First-principles data

Bi2 Sr2 Te5 (space group P-3m1, No. 164)
functional: rev-vdW-DF2
volume: 36 Å³ per atom

Mo1 Ta2 Te6 (space group C2/m, No. 12)
functional: r²SCAN+D4
volume: 27 Å³ per atom